Simulation summary

DFT (PBEsol) predicts that monoclinic As2Mg2O7 (No. 12) (at 15 GPa) has a lowest ω_opt(Γ) (< 0 if imaginary) of -132.3 cm^-1.